Computed values

AlAuIn₂Sb₄ (P-4m2, No. 115) by PBE => volume of the conventional unit cell 265.1 Å³, number of atoms in the cell 8
MgV6O15 (Cm) by r2SCAN => volume of the conventional unit cell (44 atoms) 533.7 Å³, volume per atom 12.13 Å³
GeWO₄ (P2/c, No. 13) by r2SCAN+D4 => volume of the conventional unit cell 164.8 Å³, number of formula units Z 2
Zr₃HfSe₈ (P-4m2, No. 115) by r2SCAN+D3(BJ) => volume of the conventional unit cell 283.8 Å³, number of formula units Z 1
Ti₃ZrS₈ (Cm, No. 8) by SevenNet-0+D3(BJ) (machine-learned potential) => volume of the conventional unit cell 473.0 Å³, number of formula units Z 2
AgZn5 (Cmmm) by SOGGA => volume of the conventional unit cell 170.2 Å³, number of formula units Z 2
ZrHf₃O₈ (P-1, No. 2) by SevenNet-l3i5 (machine-learned potential) => volume of the conventional unit cell 273.3 Å³, number of formula units Z 2
GaPtCa₂ (P2₁/m, No. 11) by r2SCAN => volume of the conventional unit cell 199.1 Å³, number of atoms in the cell 8, volume per atom 24.89 Å³